Calculated properties

With r²SCAN+U, we obtain for Ni7 O48 Sn1 Ta16 (space group C2/m, #12) a formation energy from the elements of -2.8 eV per atom.